DFT results

* Cr3 Pd12 Zn1 (P4/mmm): r2SCAN meta-GGA Cr 3d orbital occupancy per atom 4.8, centroid of the occupied Cr 3d PDOS (E_F = 0) -1.85 eV, Pd 4d orbital occupancy per atom 9.3, centroid of the occupied Pd 4d PDOS (E_F = 0) -2.77 eV, Zn 3d orbital occupancy per atom 10, centroid of the occupied Zn 3d PDOS (E_F = 0) -6.99 eV
* La1 Mg6 Sn6 (Immm): r2SCAN meta-GGA Sn 5p orbital occupancy per atom 3.4, centroid of the occupied Sn 5p PDOS (E_F = 0) -2.49 eV
* Au3Sn2Bi2 (C2/m): r2SCAN+rVV10 Au 5d orbital occupancy per atom 9.6, centroid of the occupied Au 5d PDOS (E_F = 0) -5.15 eV, Sn 5s orbital occupancy per atom 1.6, centroid of the occupied Sn 5s PDOS (E_F = 0) -7.45 eV, Sn 5p orbital occupancy per atom 2.6, centroid of the occupied Sn 5p PDOS (E_F = 0) -3.38 eV
* As1 Ru1 Te1 (P2₁/c): r2SCAN meta-GGA Ru 4d orbital occupancy per atom 7.4, barycentre of the filled part of the Ru 4d band referenced to the valence band edge E_v -2.16 eV, As 4s orbital occupancy per atom 1.7, barycentre of the filled part of the As 4s band referenced to the valence band edge E_v -10.90 eV, As 4p orbital occupancy per atom 3.3, barycentre of the filled part of the As 4p band referenced to the valence band edge E_v -3.29 eV
* Mo2 Ti2 V5 (C2/m): r2SCAN meta-GGA Ti 3d orbital occupancy per atom 2.9, centroid of the occupied Ti 3d PDOS (E_F = 0) -1.42 eV, V 3d orbital occupancy per atom 3.9, centroid of the occupied V 3d PDOS (E_F = 0) -1.49 eV, Mo 4d orbital occupancy per atom 5.4, centroid of the occupied Mo 4d PDOS (E_F = 0) -2.21 eV
* La1 Mg8 Sr3 (R3m): r2SCAN meta-GGA La 5d orbital occupancy per atom 3.0, centroid of the occupied La 5d PDOS (E_F = 0) -1.00 eV, La 4f orbital occupancy per atom 0.1, centroid of the occupied La 4f PDOS (E_F = 0) -0.53 eV
* K2CrNp2S6 (C2/m): r2SCAN+rVV10 K 3p orbital occupancy per atom 6.0, barycentre of the filled part of the K 3p band referenced to the valence band edge E_v -14.36 eV, Cr 3d orbital occupancy per atom 4.6, barycentre of the filled part of the Cr 3d band referenced to the valence band edge E_v -2.81 eV, Np 6d orbital occupancy per atom 2.1, Np 5f orbital occupancy per atom 4.0
* BaSrZn2Bi4 (I4mm): r2SCAN+rVV10 Ba 5p orbital occupancy per atom 6.0, centroid of the occupied Ba 5p PDOS (E_F = 0) -13.89 eV, Zn 3d orbital occupancy per atom 10, centroid of the occupied Zn 3d PDOS (E_F = 0) -7.69 eV, Bi 6s orbital occupancy per atom 1.9, centroid of the occupied Bi 6s PDOS (E_F = 0) -10.83 eV
* C₃₀H₂₄N₁₀O₂ (P1̄): r2SCAN+rVV10 N 2p orbital occupancy per atom 3.4, barycentre of the filled part of the N 2p band referenced to the valence band edge E_v -4.91 eV
* Co1 Ga2 Ni1 Y1 (I4̄m2): r2SCAN meta-GGA Y 4d orbital occupancy per atom 2.0, centroid of the occupied Y 4d PDOS (E_F = 0) -2.40 eV, Co 3d orbital occupancy per atom 7.9, centroid of the occupied Co 3d PDOS (E_F = 0) -1.81 eV, Ni 3d orbital occupancy per atom 8.9, centroid of the occupied Ni 3d PDOS (E_F = 0) -1.86 eV
* C3 Ge3 Mo2 Nb4 (C2/c): r2SCAN meta-GGA Ge 4p orbital occupancy per atom 2.7, centroid of the occupied Ge 4p PDOS (E_F = 0) -3.48 eV, C 2p orbital occupancy per atom 3.1, centroid of the occupied C 2p PDOS (E_F = 0) -4.99 eV
* Cd1 In1 Zr2 (Cmmm): r2SCAN meta-GGA Zr 4d orbital occupancy per atom 3.3, centroid of the occupied Zr 4d PDOS (E_F = 0) -1.36 eV, Cd 4d orbital occupancy per atom 9.9, centroid of the occupied Cd 4d PDOS (E_F = 0) -8.87 eV, In 5s orbital occupancy per atom 1.1, centroid of the occupied In 5s PDOS (E_F = 0) -5.98 eV
* In1 Sb3 (Cmcm): r2SCAN+rVV10 In 5s orbital occupancy per atom 1.3, centroid of the occupied In 5s PDOS (E_F = 0) -5.19 eV, In 5p orbital occupancy per atom 1.8, Sb 5s orbital occupancy per atom 1.7, centroid of the occupied Sb 5s PDOS (E_F = 0) -9.00 eV, Sb 5p orbital occupancy per atom 3.2
* P1 Se1 U1 (P4/nmm): r2SCAN meta-GGA U 6d orbital occupancy per atom 2.5, U 5f orbital occupancy per atom 3.0, centroid of the occupied U 5f PDOS (E_F = 0) -0.60 eV, P 3p orbital occupancy per atom 3.3, centroid of the occupied P 3p PDOS (E_F = 0) -3.11 eV, Se 4p orbital occupancy per atom 4.3
* Ag1 O8 S2 Sr1 (P1̄): r2SCAN meta-GGA Ag 4d orbital occupancy per atom 9.4, barycentre of the filled part of the Ag 4d band referenced to the valence band edge E_v -2.38 eV, S 3p orbital occupancy per atom 1.2, barycentre of the filled part of the S 3p band referenced to the valence band edge E_v -6.42 eV, O 2p orbital occupancy per atom 4.9, barycentre of the filled part of the O 2p band referenced to the valence band edge E_v -3.23 eV
* TiTaN (P4/mmm): r2SCAN meta-GGA Ti 3d orbital occupancy per atom 2.6, centroid of the occupied Ti 3d PDOS (E_F = 0) -2.92 eV, Ta 5d orbital occupancy per atom 3.8, centroid of the occupied Ta 5d PDOS (E_F = 0) -2.25 eV, N 2p orbital occupancy per atom 4.1, centroid of the occupied N 2p PDOS (E_F = 0) -5.48 eV